Computed values

tetragonal O8SiSn3 [I-42m, no. 121] by vdW-DF → conventional cell volume 278.1 Å³, number of formula units Z 2
monoclinic C3MgN6Zn2 [C2/m, no. 12] by PET-OMat-S (machine-learned potential) → conventional cell volume 265.8 Å³, number of formula units Z 2